| compound | space group | theory | upper-to-lower edge frequency ratio of the lowest phonon band gap (machine-learning potential, 1 if no gap) | zero-point vibrational energy (ZPVE) from a machine-learning interatomic potential [meV per atom] | vibrational entropy at 298 K by a learned potential [J/(mol K)] |
|---|---|---|---|---|---|
| BiPtS3 | P3 | PET-MAD, harmonic, on a structure that the potential relaxed and DFT didn't | 1 | 34.8 | 170.0 |